| formula | space group | method | remark | total spin moment per formula unit [μB] |
|---|---|---|---|---|
| rhombohedral Sr₄MnO₆ | R-3c | r2SCAN | other calculations of this phase find no net moment | 2.99 |
| tetragonal LaAg₂Si₂ | I4/mmm | PBEsol | - | 0.00 |
| cubic Mo₂RuNiSi₂ | F-43m | SOGGA11 | - | 0.00 |
| hexagonal Ti₂NbCN₂ | P6₃mc | r2SCAN | - | 0.00 |
| monoclinic CrVF₄ | C2/m | r²SCAN+U | the magnetic order is undecided | 7.00 |
| tetragonal Mn₂Ir₄TlAl | P4/mmm | PBEsol | not the ground state | 6.29 |
| rhombohedral Rb₂Hg(TeO₃)₂ | R-3m | HSE06 | - | 0.00 |
| tetragonal CoGaSn | I4mm | PBEsol | - | 0.42 |